Calculated properties

Crystal  Space group  Functional  Remark  Result
Zn₂BeCaS₄  No. 156  hybrid DFT (HSE06)  -  unit cell volume 166.9 Å³; number of formula units Z 1
SiO2  Fddd  non-SCC DFTB (tight binding)  -  unit cell volume (Z = 16) 627.3 Å³; volume per atom 13.07 Å³
α-LiGaO2  R-3m  SevenNet-0 (machine-learned potential)  -  unit cell volume (hexagonal axes) 110.2 Å³; number of formula units Z 3
Au₄Tl₂S₃  No. 59  DFT (r2SCAN)  -  unit cell volume 443.3 Å³; number of formula units Z 2
SnSi2Ge3  I-4m2  DFT (LDA)  -  unit cell volume (12 atoms) 275.7 Å³
ordered In₀.₅Al₀.₅N  No. 8  PET-MAD-S 1.6 (machine-learned potential)  -  unit cell volume (16 atoms) 204.5 Å³
iron vanadate (FeVO₄)  No. 63  PBE+U  -  unit cell volume (24 atoms) 300.0 Å³
Bi₂Ag₂RbNa₃  No. 6  PET-OMat-S (machine-learned potential)  -  unit cell volume 254.3 Å³; number of formula units Z 1
Ga₃Ba₃N₅  No. 15  hybrid DFT (HSE06)  -  unit cell volume 1525 Å³; number of formula units Z 8; volume per atom 17.33 Å³
Be₂MgF₆  No. 162  PET-MAD-S 1.6+D3(BJ) (machine-learned potential)  -  unit cell volume 74.98 Å³; number of atoms in the cell 9; volume per atom 8.331 Å³
titanium(III) oxychloride (TiOCl)  No. 59  r2SCAN0  -  unit cell volume (6 atoms) 106.1 Å³
Ru₃Ta₂  No. 62  revTPSS  -  unit cell volume (20 atoms) 303.4 Å³
CuGeTeCl  P3m1  DFT (r2SCAN)  -  unit cell volume 101.0 Å³; number of atoms in the cell 4
MoTiReS₆  No. 156  HSE06+D3(BJ)  doubtful: the cell isn't fully relaxed  unit cell volume 151.8 Å³; number of atoms in the cell 9
VWC₂  No. 164  DFT (PBEsol)  -  unit cell volume 39.09 Å³; number of atoms in the cell 4
Si₃C  No. 115  DFT (PBEsol)  -  unit cell volume 58.19 Å³; number of formula units Z 1
CdPd₂Dy₂  No. 127  PBEsol+U  -  unit cell volume (10 atoms) 211.7 Å³
NaCl-type silver fluoride  -  revPBE  -  unit cell volume 135.1 Å³; number of atoms in the cell 8
Ga₃Sb₂As  No. 8  PET-MAD-S 1.6 (machine-learned potential)  -  unit cell volume 321.0 Å³; number of atoms in the cell 12; volume per atom 26.75 Å³
ZnCd₃MgTe₅  No. 160  DFT (r2SCAN)  -  unit cell volume (hexagonal axes) 1008 Å³; number of formula units Z 3; volume per atom 33.59 Å³
Bi2SSe2  C2/m  DFT (r2SCAN)  -  unit cell volume (20 atoms) 601.0 Å³; volume per atom 30.05 Å³
2H-TaSe2  P63/mmc  optB86b-vdW  -  unit cell volume (6 atoms) 133.4 Å³
titanium orthosilicate (TiSiO₄)  No. 65  SevenNet-l3i5 (machine-learned potential)  -  unit cell volume (Z = 2) 112.0 Å³
NiNbTa₂Zr₂  No. 12  PET-OMat-S (machine-learned potential)  -  unit cell volume 226.6 Å³; number of atoms in the cell 12; volume per atom 18.88 Å³